Calculated properties

hexagonal Ta₂WB₆ [P6/mmm] by rev-vdW-DF2 -> conventional cell volume (9 atoms) 81.36 Å³
tetragonal Ba₂InBi₅ [I4mm] by DFT-HSE06 -> conventional cell volume 545.9 Å³, number of atoms in the cell 16
tetragonal Ti₃IrRh₂ [P4/mmm] by DFT-HSE06 -> unit cell volume (Z = 1) 87.96 Å³
tetragonal Rb₃CrO₄ [I4̄2m] by DFT-r2SCAN -> volume of the conventional unit cell (Z = 2) 332.1 Å³
trigonal W₂SSeTe₂ [P3m1] by rev-vdW-DF2 -> conventional cell volume 132.3 Å³, number of formula units Z 1
D022-TiNi₃ by MEAM (force field) -> cell volume (Z = 2) 95.96 Å³, volume per atom 11.99 Å³
K2TaNbO6 [Fm-3m] by r2SCAN+rVV10 -> unit-cell volume 506.0 Å³, number of atoms in the cell 40
orthorhombic DyNiAl₂ [Cmcm] by DFT-r2SCAN -> unit-cell volume (16 atoms) 281.3 Å³
orthorhombic BaRhSiGe₂ [Fmm2] by DFT-r2SCAN -> volume of the conventional unit cell (20 atoms) 411.9 Å³
monoclinic Al₅As₄Sb [C2/m] by PET-OMat-S (machine-learned potential) -> unit cell volume (20 atoms) 395.6 Å³, volume per atom 19.78 Å³
rhombohedral Cu₃AuSn₆ [R3̄m] by DFT-PBEsol -> volume of the conventional unit cell (hexagonal axes, Z = 3) 633.7 Å³
tetragonal Sr₄As₂O [I4/mmm] by MACE-MPA-0 (machine-learned potential) -> volume of the unit cell (14 atoms) 390.5 Å³
orthorhombic Pb₄S₃Te [Amm2] by PET-MAD-S 1.6 (machine-learned potential) -> cell volume V 466.6 Å³, number of atoms in the cell 16
Cs2Cu2CrTe4 [C2/m] by r2SCAN+rVV10 -> unit cell volume 534.4 Å³, number of formula units Z 2
hexagonal Sc₂AuAl₃ [P6₃/mmc] by DFT-r2SCAN -> unit-cell volume (12 atoms) 213.7 Å³, volume per atom 17.81 Å³
LuPd2Si2 [I4/mmm] by PET-OMAD-S (machine-learned potential) -> cell volume (10 atoms) 163.0 Å³, volume per atom 16.30 Å³